Computed values

Within HSE06, trigonal Hf3Sn2S3Se7 in P3m1 is found to have a theoretical minimum vertical band gap of 1.681 eV.
Within HSE06+D3, triclinic C6H6BIO2 in P-1 (1.5 GPa) is found to have a theoretical minimum vertical band gap of 4.196 eV.
monoclinic C2H8N2 in P2_1/c (2 GPa) was studied in DD-r2SCANH, where its theoretical minimum vertical band gap equals 8.022 eV.
Within LC-ωPBE, K2CdSiS4 in I-42m is found to have a theoretical minimum vertical band gap of 8.423 eV.